Computed values

compound	space group	system	functional	remark	result
Rh2UO6	P42/mnm	electrons	HSE06 + spin-orbit coupling	The electrons are so heavy that they may hop rather than move in bands, which the calculation assumes	Seebeck coefficient S at T = 900 K and doping concentration 1e+18 cm⁻³ -850 uV/K; Seebeck coefficient S at T = 900 K and doping concentration 1e+19 cm⁻³ -653 uV/K; Seebeck coefficient S at T = 900 K and doping concentration 1e+20 cm⁻³ -454 uV/K; Seebeck coefficient S at T = 900 K and doping concentration 1e+21 cm⁻³ -256 uV/K
Mg2ZnTe3	Cc	electrons	HSE06 + spin-orbit coupling	-	Seebeck coefficient S at T = 900 K and doping concentration 1e+18 cm⁻³ -436 uV/K; Seebeck coefficient S at T = 900 K and doping concentration 1e+19 cm⁻³ -251 uV/K; Seebeck coefficient S at T = 900 K and doping concentration 1e+20 cm⁻³ -149 uV/K
tetragonal Ba4ZrTi3O12	#107	n-type carriers	HSE06 + spin-orbit coupling	-	Seebeck coefficient S at T = 900 K and doping concentration 1e+18 cm⁻³ -686 uV/K; Seebeck coefficient S at T = 900 K and doping concentration 1e+19 cm⁻³ -488 uV/K; Seebeck coefficient S at T = 900 K and doping concentration 1e+20 cm⁻³ -297 uV/K; Seebeck coefficient S at T = 900 K and doping concentration 1e+21 cm⁻³ -146 uV/K
tetragonal AgZn2AlSe4	#121	hole transport	r²SCAN + spin-orbit coupling	-	Seebeck coefficient S at T = 900 K and doping concentration 1e+18 cm⁻³ 748 uV/K; Seebeck coefficient S at T = 900 K and doping concentration 1e+19 cm⁻³ 551 uV/K; Seebeck coefficient S at T = 900 K and doping concentration 1e+20 cm⁻³ 356 uV/K; Seebeck coefficient S at T = 900 K and doping concentration 1e+21 cm⁻³ 183 uV/K
orthorhombic SiOF2	#52	n-type carriers	HSE06 + spin-orbit coupling	-	Seebeck coefficient S at T = 900 K and doping concentration 1e+18 cm⁻³ -575 uV/K; Seebeck coefficient S at T = 900 K and doping concentration 1e+19 cm⁻³ -378 uV/K; Seebeck coefficient S at T = 900 K and doping concentration 1e+20 cm⁻³ -191 uV/K
monoclinic Be2Ge2AsP3	#5	hole transport	r²SCAN + spin-orbit coupling	The undoped crystal's own electrons and holes change the coefficient by 10 μV/K or more up to 10¹⁸ per cm³ at 900 K, and the second set's often at heavier doping and lower temperature too. Those values hang on the gap, and on giving electrons and holes the same relaxation time. r2SCAN usually makes a gap too narrow. HSE06 gives these bands a gap of 1.44 eV	Seebeck coefficient S at T = 900 K and doping concentration 1e+18 cm⁻³ 623 uV/K; Seebeck coefficient S at T = 900 K and doping concentration 1e+19 cm⁻³ 451 uV/K; Seebeck coefficient S at T = 900 K and doping concentration 1e+20 cm⁻³ 263 uV/K; Seebeck coefficient S at T = 900 K and doping concentration 1e+21 cm⁻³ 106 uV/K
Hg2GeO4	Fddd	holes	HSE06 + spin-orbit coupling	-	Seebeck coefficient S at T = 900 K and doping concentration 1e+18 cm⁻³ 856 uV/K; Seebeck coefficient S at T = 900 K and doping concentration 1e+19 cm⁻³ 658 uV/K; Seebeck coefficient S at T = 900 K and doping concentration 1e+20 cm⁻³ 459 uV/K; Seebeck coefficient S at T = 900 K and doping concentration 1e+21 cm⁻³ 261 uV/K
monoclinic calcium D-gluconate (C12H22CaO14)	#5	hole transport	r²SCAN + spin-orbit coupling	The holes are so heavy that they may hop rather than move in bands, which the calculation assumes	Seebeck coefficient S at T = 900 K and doping concentration 1e+18 cm⁻³ 814 uV/K; Seebeck coefficient S at T = 900 K and doping concentration 1e+19 cm⁻³ 616 uV/K; Seebeck coefficient S at T = 900 K and doping concentration 1e+20 cm⁻³ 418 uV/K; Seebeck coefficient S at T = 900 K and doping concentration 1e+21 cm⁻³ 226 uV/K
hexagonal BaPt	#194	n-type carriers	HSE06 + spin-orbit coupling	-	Seebeck coefficient S at T = 900 K and doping concentration 1e+18 cm⁻³ -21 uV/K; Seebeck coefficient S at T = 900 K and doping concentration 1e+19 cm⁻³ -22 uV/K; Seebeck coefficient S at T = 900 K and doping concentration 1e+20 cm⁻³ -27 uV/K; Seebeck coefficient S at T = 900 K and doping concentration 1e+21 cm⁻³ -53 uV/K
rhombohedral Sr3In(BO3)3	#148	hole transport	HSE06 + spin-orbit coupling	The holes are so heavy that they may hop rather than move in bands, which the calculation assumes	Seebeck coefficient S at T = 900 K and doping concentration 1e+18 cm⁻³ 860 uV/K; Seebeck coefficient S at T = 900 K and doping concentration 1e+19 cm⁻³ 662 uV/K; Seebeck coefficient S at T = 900 K and doping concentration 1e+20 cm⁻³ 463 uV/K; Seebeck coefficient S at T = 900 K and doping concentration 1e+21 cm⁻³ 262 uV/K
I-copper tungsten sulfide	#121	n-type carriers	HSE06 + spin-orbit coupling	-	Seebeck coefficient S at T = 900 K and doping concentration 1e+18 cm⁻³ -772 uV/K; Seebeck coefficient S at T = 900 K and doping concentration 1e+19 cm⁻³ -574 uV/K; Seebeck coefficient S at T = 900 K and doping concentration 1e+20 cm⁻³ -378 uV/K; Seebeck coefficient S at T = 900 K and doping concentration 1e+21 cm⁻³ -196 uV/K
rhombohedral Cs3(B12H12)Br	#166	n-type carriers	r²SCAN + spin-orbit coupling	-	Seebeck coefficient S at T = 900 K and doping concentration 1e+18 cm⁻³ -551 uV/K; Seebeck coefficient S at T = 900 K and doping concentration 1e+19 cm⁻³ -356 uV/K; Seebeck coefficient S at T = 900 K and doping concentration 1e+20 cm⁻³ -186 uV/K; Seebeck coefficient S at T = 900 K and doping concentration 1e+21 cm⁻³ -82 uV/K
triclinic La3TaO7	#2	hole transport	HSE06 + spin-orbit coupling	The holes are so heavy that they may hop rather than move in bands, which the calculation assumes	Seebeck coefficient S at T = 900 K and doping concentration 1e+18 cm⁻³ 848 uV/K; Seebeck coefficient S at T = 900 K and doping concentration 1e+19 cm⁻³ 650 uV/K; Seebeck coefficient S at T = 900 K and doping concentration 1e+20 cm⁻³ 452 uV/K; Seebeck coefficient S at T = 900 K and doping concentration 1e+21 cm⁻³ 253 uV/K
orthorhombic AgAlSeS	#24	hole transport	r²SCAN + spin-orbit coupling	-	Seebeck coefficient S at T = 900 K and doping concentration 1e+18 cm⁻³ 809 uV/K; Seebeck coefficient S at T = 900 K and doping concentration 1e+19 cm⁻³ 610 uV/K; Seebeck coefficient S at T = 900 K and doping concentration 1e+20 cm⁻³ 412 uV/K; Seebeck coefficient S at T = 900 K and doping concentration 1e+21 cm⁻³ 218 uV/K
KNaS2O7	P-1	electrons	r²SCAN + spin-orbit coupling	-	Seebeck coefficient S at T = 900 K and doping concentration 1e+18 cm⁻³ -569 uV/K; Seebeck coefficient S at T = 900 K and doping concentration 1e+19 cm⁻³ -372 uV/K; Seebeck coefficient S at T = 900 K and doping concentration 1e+20 cm⁻³ -185 uV/K
rhombohedral BaCa2V2O8	#148	hole transport	r²SCAN + spin-orbit coupling	The holes are so heavy that they may hop rather than move in bands, which the calculation assumes	Seebeck coefficient S at T = 900 K and doping concentration 1e+18 cm⁻³ 901 uV/K; Seebeck coefficient S at T = 900 K and doping concentration 1e+19 cm⁻³ 702 uV/K; Seebeck coefficient S at T = 900 K and doping concentration 1e+20 cm⁻³ 504 uV/K; Seebeck coefficient S at T = 900 K and doping concentration 1e+21 cm⁻³ 305 uV/K
BaCuBi	P63/mmc	holes	r²SCAN + spin-orbit coupling	The undoped crystal's own electrons and holes change the coefficient by 10 μV/K or more up to 10²⁰ per cm³ at 300 K, up to 10²⁰ at 600 K and up to 10²⁰ at 900 K, and the second set's often at heavier doping and lower temperature too. Those values, of which some even have their sign reversed, hang on the overlap, and on giving electrons and holes the same relaxation time. r2SCAN can close a real gap	Seebeck coefficient S at T = 900 K and doping concentration 1e+18 cm⁻³ -18 uV/K; Seebeck coefficient S at T = 900 K and doping concentration 1e+21 cm⁻³ 45 uV/K
La2O2(CO3)	C2/c	electrons	r²SCAN + spin-orbit coupling	-	Seebeck coefficient S at T = 900 K and doping concentration 1e+18 cm⁻³ -731 uV/K; Seebeck coefficient S at T = 900 K and doping concentration 1e+19 cm⁻³ -533 uV/K; Seebeck coefficient S at T = 900 K and doping concentration 1e+20 cm⁻³ -335 uV/K; Seebeck coefficient S at T = 900 K and doping concentration 1e+21 cm⁻³ -141 uV/K
ZrNiGe	Pnma	holes	r²SCAN + spin-orbit coupling	The undoped crystal's own electrons and holes change the coefficient by 10 μV/K or more up to 10²¹ per cm³ at 300 K, up to 10²¹ at 600 K and up to 10²¹ at 900 K, and the second set's often at heavier doping and lower temperature too. Those values, of which some even have their sign reversed, hang on the overlap, and on giving electrons and holes the same relaxation time. HSE06 gives these bands no gap	Seebeck coefficient S at T = 900 K and doping concentration 1e+18 cm⁻³ -56 uV/K; Seebeck coefficient S at T = 900 K and doping concentration 1e+19 cm⁻³ -56 uV/K; Seebeck coefficient S at T = 900 K and doping concentration 1e+20 cm⁻³ -53 uV/K; Seebeck coefficient S at T = 900 K and doping concentration 1e+21 cm⁻³ -15 uV/K
monoclinic Bi2ScAlO6	#14	n-type carriers	r²SCAN + spin-orbit coupling	-	Seebeck coefficient S at T = 900 K and doping concentration 1e+18 cm⁻³ -781 uV/K; Seebeck coefficient S at T = 900 K and doping concentration 1e+19 cm⁻³ -583 uV/K; Seebeck coefficient S at T = 900 K and doping concentration 1e+20 cm⁻³ -386 uV/K; Seebeck coefficient S at T = 900 K and doping concentration 1e+21 cm⁻³ -196 uV/K
tetragonal Sr4Bi2O	#139	n-type carriers	HSE06 + spin-orbit coupling	-	Seebeck coefficient S at T = 900 K and doping concentration 1e+18 cm⁻³ -481 uV/K; Seebeck coefficient S at T = 900 K and doping concentration 1e+19 cm⁻³ -308 uV/K; Seebeck coefficient S at T = 900 K and doping concentration 1e+20 cm⁻³ -153 uV/K
IrBi2	P21/c	holes	r²SCAN + spin-orbit coupling	The undoped crystal's own electrons and holes change the coefficient by 10 μV/K or more up to 10²⁰ per cm³ at 300 K, up to 10²⁰ at 600 K and up to 10²¹ at 900 K, and the second set's often at heavier doping and lower temperature too. Those values, of which some even have their sign reversed, hang on the overlap, and on giving electrons and holes the same relaxation time. HSE06 gives these bands a gap of 0.07 eV	Seebeck coefficient S at T = 900 K and doping concentration 1e+18 cm⁻³ -8 uV/K; Seebeck coefficient S at T = 900 K and doping concentration 1e+19 cm⁻³ -1 uV/K; Seebeck coefficient S at T = 900 K and doping concentration 1e+20 cm⁻³ 62 uV/K; Seebeck coefficient S at T = 900 K and doping concentration 1e+21 cm⁻³ 124 uV/K
Mg2TiO4	P4122	electrons	HSE06 + spin-orbit coupling	-	Seebeck coefficient S at T = 900 K and doping concentration 1e+18 cm⁻³ -826 uV/K; Seebeck coefficient S at T = 900 K and doping concentration 1e+19 cm⁻³ -627 uV/K; Seebeck coefficient S at T = 900 K and doping concentration 1e+20 cm⁻³ -429 uV/K; Seebeck coefficient S at T = 900 K and doping concentration 1e+21 cm⁻³ -235 uV/K
WMo2Te4Se2	P3m1	electrons	HSE06 + spin-orbit coupling	-	Seebeck coefficient S at T = 900 K and doping concentration 1e+18 cm⁻³ -358 uV/K; Seebeck coefficient S at T = 900 K and doping concentration 1e+19 cm⁻³ -348 uV/K; Seebeck coefficient S at T = 900 K and doping concentration 1e+20 cm⁻³ -164 uV/K; Seebeck coefficient S at T = 900 K and doping concentration 1e+21 cm⁻³ -72 uV/K